Calculated properties

gold(I) sulfide in Pn-3m, cubic (at 300 K) was studied in r²SCAN, where its phonon frequency below which 50% of the heat is carried for a grain size of 100 nm equals 61 cm^-1 and its phonon frequency below which 90% of the heat is carried for a grain size of 100 nm equals 142 cm^-1.
Within r2SCAN+U, Zn$_{3}$MnFe$_{8}$O$_{16}$ in P-4m2, tetragonal (at 600 K) is found to have a phonon frequency below which 50% of the heat is carried for a grain size of 100 nm of 81 cm^-1 and a phonon frequency below which 90% of the heat is carried for a grain size of 100 nm of 225 cm^-1.
Within r²SCAN, cesium nickel ferrocyanide in Fm-3m, cubic (at 300 K) is found to have a phonon frequency below which 50% of the heat is carried for a grain size of 100 nm of 100 cm^-1.
Within r2SCAN+U, FeIn$_{2}$AlO$_{6}$ in R3, rhombohedral (at 600 K) is found to have a phonon frequency below which 50% of the heat is carried for a grain size of 100 nm of 83 cm^-1 and a phonon frequency below which 90% of the heat is carried for a grain size of 100 nm of 168 cm^-1.
Within r2SCAN+rVV10, lead(II) oxide in Pmn2$_{1}$, orthorhombic (at 300 K) is found to have a phonon frequency below which 50% of the heat is carried for a grain size of 100 nm of 51 cm^-1 and a phonon frequency below which 90% of the heat is carried for a grain size of 100 nm of 231 cm^-1.
Cu$_{2}$GaAlTe$_{4}$ in I-4, tetragonal (at 600 K) was studied in r2SCAN+rVV10, where its phonon frequency below which 50% of the heat is carried for a grain size of 100 nm equals 44 cm^-1 and its phonon frequency below which 90% of the heat is carried for a grain size of 100 nm equals 96 cm^-1.
Within r2SCAN+U, CrSn(PO$_{4}$)$_{2}$ in P2$_{1}$/m, monoclinic (at 600 K) is found to have a phonon frequency below which 50% of the heat is carried for a grain size of 100 nm of 61 cm^-1 and a phonon frequency below which 90% of the heat is carried for a grain size of 100 nm of 207 cm^-1.
Sc$_{2}$SiS in R-3m, rhombohedral (at 600 K) was studied in r²SCAN, where its phonon frequency below which 50% of the heat is carried for a grain size of 100 nm equals 139 cm^-1 and its phonon frequency below which 90% of the heat is carried for a grain size of 100 nm equals 220 cm^-1.